{"formula": "SrMnGe₂", "sg": "#11", "xc": "r²SCAN", "electric field gradient (EFG) Vzz at strontium nuclei [×10²¹ V/m²]": -2.06, "EFG asymmetry (Sr)": 0.86, "absolute value of eQV_zz/h at the strontium nucleus [MHz]": 15.2, "highest Sr NQR frequency [MHz]": 2.38, "electric field gradient (EFG) Vzz at manganese nuclei [×10²¹ V/m²]": 1.00, "EFG asymmetry (Mn)": 0.69}
{"formula": "(NO₂)RuF₆", "sg": "#65", "xc": "r2SCAN+rVV10", "electric field gradient (EFG) Vzz at ruthenium nuclei [×10²¹ V/m²]": -2.57, "EFG asymmetry (Ru)": 0.34, "absolute value of eQV_zz/h at the ruthenium nucleus [MHz]": 28.6, "highest Ru NQR frequency [MHz]": 8.39, "electric field gradient (EFG) Vzz at nitrogen nuclei [×10²¹ V/m²]": 0.38, "EFG asymmetry (N)": 0.61}